Calculated properties

## monoclinic O2Zr, copper diffusing interstitially, q=+2, unpaired electrons: 1
HSE06 results
remark: In earlier runs, with structures that HSE06 relaxed itself, its barrier was 2.87 eV, so r2SCAN's may not suit this or the later methods; this method missed its lab check
migration energy barrier for 3D percolation: 3.04 eV